First-principles data

[PBEsol] HfRhCuZn (I-4m2): cell volume V = 116.7 Å³, number of formula units Z = 2
[LDA] Al5P3As2 (C2): unit cell volume (20 atoms) = 419.3 Å³
[PBE] Ge2 Mo1 Si2 W1 (Cmmm, No. 65): volume of the unit cell = 174.3 Å³, number of formula units Z = 2
[r2SCAN] B4P4N4Se3 (Cm): unit cell volume (Z = 4) = 1331 Å³
[r2SCAN] As1 H1 Ir1 Nd1 (P4/nmm, No. 129): volume of the conventional unit cell = 129.5 Å³, number of formula units Z = 2
[r2SCAN] Al1 B4 V1 (Immm, No. 71): unit cell volume = 98.04 Å³, number of formula units Z = 2
[r2SCAN] In1 Mg1 Y1 (P6₃/mmc, No. 194): volume of the conventional unit cell (Z = 2) = 150.8 Å³, volume per atom = 25.14 Å³
[HSE06] Al1 Ni1 Pt1 (P3m1, No. 156): unit cell volume = 79.72 Å³, number of atoms in the cell = 6, volume per atom = 13.29 Å³